Computed values

Task: estimate the GGA-PBE result for CuRb2S4Ta (Fddd, #70).
Answer: density 3.79 g/cm3, signed distance to the hull of all other phases (positive above) -41 meV per atom and cohesive energy per atom 4.30 eV atom⁻¹

Task: estimate the r²SCAN result for B2CoTa3 (Amm2, #38).
Answer: density 13.87 g/cm3, signed distance to the hull of all other phases (positive above) 73 meV per atom, cohesive energy per atom 7.41 eV atom⁻¹ and DOS(EF) 0.32 per eV per atom